Calculated properties

At the PET-OMat-S (machine-learned potential) level, YTlTe2 in R3m, no. 160 shows a conventional cell volume (hexagonal axes, Z = 3) of 426.7 Å³.
According to r2SCAN, Th2Si3 in Imm2, no. 44 has a conventional cell volume (10 atoms) of 234.6 Å³.
According to PBEsol, ScAgGeO4 in I-4, no. 82 has a conventional cell volume (14 atoms) of 224.3 Å³.
According to rev-vdW-DF2, ThLi2Se3 in R3, no. 146 has a conventional cell volume (hexagonal axes, Z = 6) of 940.0 Å³.
According to LDA, AgRu in Pm-3m, no. 221 has a conventional cell volume of 29.08 Å³ and a number of atoms in the cell of 2.
At the MACE-MPA-0+D3(BJ) (machine-learned potential) level, KCuH2O2 in C2 shows a conventional cell volume (Z = 2) of 171.3 Å³.
At the HSE06 level, Al3InAs2SbP in Pm, no. 6 shows a conventional cell volume of 200.7 Å³ and a number of atoms in the cell of 8.
At the r2SCAN level, SnGe in P3m1, no. 156 shows a conventional cell volume (6 atoms) of 174.4 Å³.
At the r2SCAN level, NiCoZr2Si2 in C2/m, no. 12 shows a conventional cell volume of 176.4 Å³, a number of atoms in the cell of 12 and a volume per atom of 14.70 Å³.
At the r2SCAN-L level, fluorite NpO2 shows a conventional cell volume of 160.4 Å³, a number of atoms in the cell of 12 and a volume per atom of 13.37 Å³.
According to HSE06, SnCaBa in Pnma, no. 62 has a conventional cell volume of 460.0 Å³ and a number of formula units Z of 4.
At the PBEsol level, VInAsF6 in P3 (remark: doubtful: two programs disagree under PBEsol) shows a conventional cell volume (9 atoms) of 167.8 Å³.
At the rev-vdW-DF2 level, Ba2BiInS5 in Cmc21 shows a conventional cell volume of 977.4 Å³ and a number of formula units Z of 4.
At the r2SCAN+rVV10 level, SnAl2Te4 in I4, no. 79 shows a conventional cell volume (14 atoms) of 448.7 Å³ and a volume per atom of 32.05 Å³.
At the r2SCAN level, (H3O)Na2(HSO4)(SO4)·H2O in P1, no. 1 shows a conventional cell volume of 228.6 Å³ and a number of formula units Z of 1.
At the BLYP level, PbMg2GeP4 in I-4, no. 82 shows a conventional cell volume of 423.5 Å³, a number of atoms in the cell of 16 and a volume per atom of 26.47 Å³.
At the r2SCAN level, SnPbBa2O6 in P4/mmm, no. 123 shows a conventional cell volume (Z = 1) of 150.0 Å³.
At the MACE-MPA-0 (machine-learned potential) level, Ni12PtFeCo4 in P-1, no. 2 shows a conventional cell volume (18 atoms) of 203.9 Å³.
At the r2SCAN level, ZrOTe in F-43m, no. 216 shows a conventional cell volume of 257.7 Å³ and a number of atoms in the cell of 12.
According to SevenNet-0+D3(BJ) (machine-learned potential), GeInSbSe in P3m1, no. 156 has a conventional cell volume (4 atoms) of 114.0 Å³.
At the r2SCAN level, PbBiFeZrO6 in Imm2 shows a conventional cell volume (20 atoms) of 284.0 Å³.
At the GFN1-xTB (tight binding) level, In3TlN4 in P3m1, no. 156 shows a conventional cell volume (Z = 1) of 139.5 Å³ and a volume per atom of 17.44 Å³.
At the r2SCAN level, AlScGaIn3N6 in Cm, no. 8 shows a conventional cell volume (Z = 2) of 330.6 Å³ and a volume per atom of 13.77 Å³.
According to PBEsol, GaAlCu2O4 in P-31m, no. 162 has a conventional cell volume of 249.5 Å³ and a number of atoms in the cell of 24.